First-principles data

r2SCAN+U run on cubic Na6CoF8 in Fm-3m, #225 finished: unit cell volume = 771.0 Å³, number of formula units Z = 4
r2SCAN+U run on triclinic MgTi3V5O16 in P1, #1 finished: unit cell volume = 272.8 Å³, number of formula units Z = 1
GGA-PBE run on rhombohedral Ti5V2C2N5 in R3m, #160 finished: unit cell volume (hexagonal axes, 42 atoms) = 398.2 Å³
GGA-PBEsol run on tetragonal NdIrInGa4 in P4/mmm, #123 finished: unit cell volume (7 atoms) = 133.2 Å³
rigid-ion Morse (force field) run on SnGeSi6O16 in Immm finished: unit cell volume = 427.7 Å³, number of formula units Z = 2
GGA-PBEsol run on hexagonal Y3AuZn2Al3 in P-62m, #189 finished: unit cell volume (9 atoms) = 178.2 Å³, volume per atom = 19.80 Å³
r²SCAN run on rhombohedral ZnAl4As4S in R3m, #160 finished: unit cell volume (hexagonal axes, Z = 3) = 668.7 Å³
LDA run on trigonal CuInSe2 in P3m1, #156 finished: unit cell volume = 93.42 Å³, number of atoms in the cell = 4
r²SCAN run on rhombohedral Ni3Ga2Se2 in R-3m, #166 finished: unit cell volume (hexagonal axes, 21 atoms) = 320.5 Å³
r²SCAN run on cubic SiC7 in P-43m, #215 finished: unit cell volume (8 atoms) = 54.80 Å³, volume per atom = 6.850 Å³
r²SCAN run on orthorhombic ordered In0.75Ga0.25Te0.875S0.125 in Amm2, #38 finished: unit cell volume (32 atoms) = 1002 Å³, volume per atom = 31.30 Å³
MACE-MPA-0 (machine-learned potential) run on Ca2MnBiO6 in C2/m (remark: not the ground state) finished: unit cell volume = 261.9 Å³, number of atoms in the cell = 20, volume per atom = 13.09 Å³
LDA run on TaGe in F-43m finished: unit cell volume (8 atoms) = 188.0 Å³
GGA-PBEsol run on tetragonal TaW3Mo2 in P4/mmm, #123 finished: unit cell volume = 95.05 Å³, number of formula units Z = 1
EAM (force field) run on Ti4AuAg in P4/mmm (remark: doubtful: it relaxed to a cell whose proportions differ from the given one's by over 8%) finished: unit cell volume (6 atoms) = 107.8 Å³
GAM run on tetragonal Zr2Ir2FeNiAl2 in P-4m2, #115 (remark: doubtful) finished: unit cell volume (8 atoms) = 123.4 Å³